Calculated properties

Within r2SCAN+rVV10, hexagonal ZrMoS2Te2 (space group #187) is found to have a magnetic moment of 0.03 μB/formula unit. Within r2SCAN+rVV10, tetragonal HgIn2GeAs4 (space group #121) is found to have a magnetic moment of 0.00 μB/formula unit. tetragonal SrPbTi2O6 (space group #99) was studied in r2SCANh, where its magnetic moment equals 0.00 μB/formula unit. Within DFT-LDA, orthorhombic InGaV2As4 (space group #38) (remark: another spin order may be lower) is found to have a magnetic moment of 3.94 μB/formula unit. orthorhombic Ba3InN (space group #74) was studied in rev-vdW-DF2, where its magnetic moment equals 0.00 μB/formula unit. Within vdW-DF2, Cs2CuCl4 (space group Pnma) (remark: in its own antiferromagnetic order) is found to have a magnetic moment of 0.00 μB/formula unit. rhombohedral Li3F2 (space group #166) was studied in r2SCAN+rVV10, where its magnetic moment equals 0.00 μB/formula unit. Within PBE+U, hexagonal Ca5Mn4O12 (space group #189) (remark: another spin order may be lower) is found to have a magnetic moment of 14.01 μB/formula unit. orthorhombic Fe3Co4Ni (space group #38) was studied in revPBE (remark: another spin order may be lower), where its magnetic moment equals 14.46 μB/formula unit. trigonal YCoTeO6 (space group #163) was studied in PBE+U, where its magnetic moment equals 0.00 μB/formula unit. monoclinic Mg2Sc2MoWO8 (space group #12) was studied in r2SCAN+D3(BJ) (remark: not the ground state; doubtful: a reported test of magnetic order or of stability may not show what is said of it), where its magnetic moment equals 0.00 μB/formula unit. Within r2SCANh, tetragonal Hf3GeO8 (space group #121) is found to have a magnetic moment of 0.00 μB/formula unit.